{"formula": "CaEuBr₄", "sg": "P2/m, #10", "xc": "r2SCAN+rVV10", "hole mass within layers [m_e]": 18, "hole density of states mass [m_e]": 18, "effective density of valence states at 300 K [per cm³]": 1.8e+21, "distance to the next valence band of its spin [eV]": 0.00}
{"formula": "Np₂H₂BrCl₃", "sg": "Pm, #6", "xc": "r2SCAN+rVV10", "hole mass within layers [m_e]": 8.7, "hole density of states mass [m_e]": 12, "effective density of valence states at 300 K [per cm³]": 1.1e+21, "distance to the next valence band of its spin [eV]": 0.01, "distance to the valence top of the other spin [eV]": 0.00}
{"formula": "AgNpBr₄", "sg": "P2/m, #10", "xc": "r2SCAN+rVV10", "hole mass within layers [m_e]": 1.4, "hole density of states mass [m_e]": 4.2, "effective density of valence states at 300 K [per cm³]": 2.1e+20, "distance to the next valence band of its spin [eV]": 0.03, "distance to the valence top of the other spin [eV]": 0.90}